Calculated properties

DFT-r2SCAN run on Bi3InIr4O14 in R-3m finished: unit cell volume (hexagonal axes) = 804.5 Å³, number of formula units Z = 3, volume per atom = 12.19 Å³
rev-vdW-DF2 run on ThTe₄ in I4/mmm finished: unit cell volume = 637.2 Å³, number of formula units Z = 4, volume per atom = 31.86 Å³
DFT-r2SCAN run on Mo₂CuGa₅ in Cmmm finished: unit cell volume (Z = 2) = 231.4 Å³
DFT-PBEsol run on BaAgPbGa₂ in Imm2 (remark: doubtful: it relaxed to a cell whose proportions differ from the given one's by over 8%) finished: unit cell volume = 249.9 Å³, number of formula units Z = 2
r2SCAN+rVV10 run on BaZnTi2N4 in P4/nmm finished: unit cell volume (16 atoms) = 221.1 Å³, volume per atom = 13.82 Å³
PET-OMAD-S (machine-learned potential) run on ZrSn₃O₈ in Pmmm finished: unit cell volume (12 atoms) = 148.0 Å³, volume per atom = 12.34 Å³
PET-MAD-S 1.6 (machine-learned potential) run on ScAs₂S₄I in P4/mmm finished: unit cell volume = 219.8 Å³, number of atoms in the cell = 8, volume per atom = 27.47 Å³
DFT-r2SCAN run on ZnB2O4 in R-3 finished: unit cell volume (hexagonal axes, 126 atoms) = 1061 Å³
r2SCAN+U run on Cs₂TlUBr₆ in Pmmn finished: unit cell volume = 912.0 Å³, number of atoms in the cell = 20
SevenNet-l3i5 (machine-learned potential) run on MgCdSn₂Bi₄ in I4̄ finished: unit cell volume = 636.2 Å³, number of formula units Z = 2
DFT (LDA) run on Ti₃Cr₂ in R3̄m finished: unit cell volume (hexagonal axes) = 204.6 Å³, number of atoms in the cell = 15
DFT-r2SCAN run on NbNi₁₅Al₄ in P4/mmm finished: unit cell volume (Z = 1) = 223.4 Å³, volume per atom = 11.17 Å³
DFT-r2SCAN run on ZnIn₂ in I4/mcm finished: unit cell volume = 265.1 Å³, number of formula units Z = 4, volume per atom = 22.09 Å³
DFT-r2SCAN run on MgMn₂P₂ in P3̄m1 (remark: doubtful) finished: unit cell volume (Z = 1) = 78.92 Å³
GFN1-xTB (tight binding) run on ordered Al₀.₇₅Ga₀.₂₅P in P4̄3m finished: unit cell volume = 173.3 Å³, number of atoms in the cell = 8
HSE06+D3(BJ) run on Ga2S5 in C2/m finished: unit cell volume = 284.1 Å³, number of atoms in the cell = 14
rev-vdW-DF2 run on 1T-titanium(IV) sulfide finished: unit cell volume (Z = 1) = 56.00 Å³
DFT (LDA) run on As₂SSe₂ in C2/m finished: unit cell volume (20 atoms) = 426.8 Å³, volume per atom = 21.34 Å³
MACE-MPA-0 (machine-learned potential) run on SrPbZr2O6 in P4/mmm finished: unit cell volume (Z = 1) = 148.4 Å³, volume per atom = 14.84 Å³
DFT-HSE06 run on NaBiSn₂O₆ in C2/m finished: unit cell volume = 332.0 Å³, number of atoms in the cell = 20, volume per atom = 16.60 Å³
DFT-r2SCAN run on Zr₃GeO₈ in P4̄3m finished: unit cell volume = 130.1 Å³, number of atoms in the cell = 12, volume per atom = 10.84 Å³
r2SCAN+rVV10 run on K₂PbSnBr₆ in R3 finished: unit cell volume (hexagonal axes, Z = 3) = 1100 Å³, volume per atom = 36.65 Å³
optB86b-vdW run on BaAg₂S₂ in P3̄m1 finished: unit cell volume = 117.8 Å³, number of atoms in the cell = 5
r2SCAN+rVV10 run on NaNbCl₆ (sodium hexachloroniobate(V)) in P312 finished: unit cell volume (Z = 1) = 214.5 Å³, volume per atom = 26.81 Å³